Simulation summary

[DFT (r2SCAN)] CaRuNiGa2 (I-4m2): unit cell volume = 174.6 Å³, number of formula units Z = 2
[DFT-PBEsol] InGa3Al3Sb7 (R3m): cell volume (hexagonal axes, Z = 3) = 1245 Å³
[r2SCAN+rVV10] hexagonal Mg2PtGa (P63/mmc, No. 194): cell volume V = 140.4 Å³, number of atoms in the cell = 8
[DFT (r2SCAN)] orthorhombic Ti2CoNi (Amm2, No. 38): volume of the conventional unit cell = 106.6 Å³, number of atoms in the cell = 8, volume per atom = 13.32 Å³
[DFT-PBEsol] tetragonal LaYAl2O6 (P4/mmm, No. 123): volume of the unit cell (10 atoms) = 104.0 Å³
[DFT (r2SCAN)] orthorhombic Mn3GeC (Cmcm, No. 63): unit cell volume = 236.4 Å³, number of formula units Z = 4
[HISS+SOC] tetragonal InAlSb2 (P-4m2, No. 115): unit cell volume (8 atoms) = 252.5 Å³
[r2SCAN+rVV10] trigonal VPdSb2 (P-3m1, No. 164): volume of the conventional unit cell (Z = 1) = 82.52 Å³, volume per atom = 20.63 Å³
[DFT-PBEsol] monoclinic YLuTa2O8 (P2, No. 3): conventional cell volume = 142.0 Å³, number of atoms in the cell = 12, volume per atom = 11.83 Å³
[DFT (r2SCAN)] monoclinic MnPd8As2 (Cm, No. 8): conventional cell volume = 340.1 Å³, number of atoms in the cell = 22
[DFT (r2SCAN)] tetragonal Rh8Zn (I4/mmm, No. 139): cell volume = 247.9 Å³, number of formula units Z = 2, volume per atom = 13.77 Å³
[DFT (r2SCAN)] trigonal Ti3TaIn2 (P-3m1, No. 164): volume of the conventional unit cell (6 atoms) = 109.8 Å³